Calculated properties

DFT-PBEsol predicts that Sr2BiTaO6 (No. 148) has an elastic constant C33 of 180.9 GPa, an elastic constant C44 of 29.07 GPa, a highest zone-centre vibration of the computed cell of 753.1 cm⁻¹, a Poisson's ratio (Hill average) of 0.364, a longitudinal speed of sound in a polycrystal of 4.947 km/s and a transverse speed of sound in a polycrystal of 2.290 km/s. DFT-PBEsol predicts that Ti4Al3 (I4/mmm) has an elastic constant C33 of 144.0 GPa, an elastic constant C44 of 46.38 GPa, a Poisson's ratio (Hill average) of 0.339, a longitudinal speed of sound in a polycrystal of 6.459 km/s, a transverse speed of sound in a polycrystal of 3.189 km/s and an elastic Debye temperature of 421.6 K. DFT-PBEsol gives SrAg2Ga2 (No. 139) an elastic constant C33 of 80.61 GPa, an elastic constant C44 of 25.32 GPa, a Poisson's ratio (Hill average) of 0.367, a longitudinal speed of sound in a polycrystal of 3.587 km/s, a transverse speed of sound in a polycrystal of 1.645 km/s and an elastic Debye temperature of 199.3 K. SCAN gives PbBrF (P4/nmm) an elastic constant C33 of 34.8 GPa, an elastic constant C44 of 18.5 GPa and an elastic constant C66 of 30.1 GPa. DFT-HSE06 predicts that C15 ZrFe2 (Fd-3m) has an elastic constant C33 of 216 GPa, an elastic constant C44 of 69.4 GPa and an elastic constant C66 of 69.4 GPa. DFT-PBEsol predicts that Ca3PClI2 (No. 123) has an elastic constant C33 of 81.36 GPa, an elastic constant C44 of 14.68 GPa, a highest zone-centre vibration of the computed cell of 244.6 cm⁻¹, a Poisson's ratio (Hill average) of 0.242, a longitudinal speed of sound in a polycrystal of 4.420 km/s and a transverse speed of sound in a polycrystal of 2.580 km/s. DFT-PBEsol predicts that ZrNbPt12Sb2 (No. 139) has an elastic constant C33 of 321.4 GPa, an elastic constant C44 of 82.56 GPa, a Poisson's ratio (Hill average) of 0.374, a longitudinal speed of sound in a polycrystal of 4.201 km/s, a transverse speed of sound in a polycrystal of 1.883 km/s and an elastic Debye temperature of 250.6 K. DFT (LDA) predicts that scheelite-type LiGdF4 has an elastic constant C33 of 173 GPa, an elastic constant C44 of 38.8 GPa and an elastic constant C66 of 23.4 GPa. r2SCAN+rVV10 predicts that mullite-type Bi2Ga4O9 has an elastic constant C33 of 226 GPa, an elastic constant C44 of 69.4 GPa and an elastic constant C66 of 78.8 GPa. DFT-r2SCAN predicts that Cs2CdGeO4 (No. 82) has an elastic constant C33 of 52.85 GPa, an elastic constant C44 of 22.61 GPa, a Poisson's ratio (Hill average) of 0.350, a longitudinal speed of sound in a polycrystal of 3.812 km/s, a transverse speed of sound in a polycrystal of 1.831 km/s and an elastic Debye temperature of 227.0 K. DFT-HSE06 predicts that HfMoCu (P4/nmm) has an elastic constant C33 of 277.6 GPa, an elastic constant C44 of 74.19 GPa, a Poisson's ratio (Hill average) of 0.290, a longitudinal speed of sound in a polycrystal of 4.931 km/s, a transverse speed of sound in a polycrystal of 2.681 km/s and an elastic Debye temperature of 351.7 K. DFT-PBEsol predicts that SrRu2SiP (No. 107) has an elastic constant C33 of 94.25 GPa, an elastic constant C44 of 75.41 GPa, a Poisson's ratio (Hill average) of 0.184, a longitudinal speed of sound in a polycrystal of 5.415 km/s, a transverse speed of sound in a polycrystal of 3.368 km/s and an elastic Debye temperature of 427.4 K.